Simulation summary

According to DFT-r2SCAN, Ag5PdZn6 (Immm) has a unit cell volume of 365.8 Å³ and a number of atoms in the cell of 24.

According to DFT-HSE06, Na2O (sodium monoxide) (P4_2/mnm) has a unit cell volume (Z = 2) of 98.76 Å³.

According to DFT-r2SCAN, delafossite AgLuO2 has a cell volume V (hexagonal axes, Z = 3) of 188.3 Å³.

At the GFN1-xTB (tight binding) level, AlGa3N4 (P3m1) shows a unit cell volume of 102.5 Å³ and a number of formula units Z of 1.